UTl2SbTe4 in P2/m
functional: r2SCAN+rVV10
total magnetic moment: 0.00 μB/formula unit

Ba2PtIrN2 in P42/mnm
functional: r²SCAN
remark: the magnetic order is undecided
net magnetic moment: 0.2 μB/formula unit